At the hybrid DFT (HSE06) level, Be7 Se2 Te5 in C2 shows a magnetic moment per formula unit of 0.00 μB.
At the r²SCAN+U level, Fe8 Ni3 O18 Te1 in Pc shows a magnetic moment per formula unit of 0.00 μB.
According to DFT-PBE, Cl6 Ti1 Tl2 in Fm-3m has a magnetic moment per formula unit of 0.00 μB.
According to DFT (r2SCAN), C1 Mo2 Pr1 Si2 in P4/mmm (remark: 4f moments left out) has a magnetic moment per formula unit of 0.00 μB.
According to HSEsol, Mg1 Ni2 Pd3 in P-3m1 (remark: another spin order may be lower) has a magnetic moment per formula unit of 2.7 μB.
According to DFT (LDA), CrGa2 in P6/mmm (remark: doubtful: it relaxed to a cell whose proportions differ from the given one's by over 8%) has a magnetic moment per formula unit of 0.00 μB.
According to DFT (r2SCAN), Cu1 Ga1 Pd2 in I4/mmm has a magnetic moment per formula unit of 0.00 μB.
According to DFT (r2SCAN), TiNb3VTe4 in Cm has a magnetic moment per formula unit of 0.00 μB.
According to r²SCAN+rVV10, Sn3Se4 in R-3m has a magnetic moment per formula unit of 0.00 μB.
At the DFT (r2SCAN) level, ScNiP in Pnma shows a magnetic moment per formula unit of 0.00 μB.
At the DFT (r2SCAN) level, Al2 Co3 Y1 in P6222 shows a magnetic moment per formula unit of 4.6 μB.
At the RPBE level, O8 Ti1 V3 in C2/m (remark: another spin order may be lower) shows a magnetic moment per formula unit of 3.00 μB.
At the hybrid DFT (HSE06) level, corundum-type V2O3 (remark: other calculations of this phase find no net moment) shows a magnetic moment per formula unit of 4.0 μB.
According to DFT (r2SCAN), ilmenite-type MgSnO3 in R-3 has a magnetic moment per formula unit of 0.00 μB.
At the DFT-PBE level, Co1 Cu3 in P4/mmm (remark: another spin order may be lower) shows a magnetic moment per formula unit of 1.52 μB.
According to DFT (r2SCAN), Bi3 O6 Sc1 in R-3 has a magnetic moment per formula unit of 0.00 μB.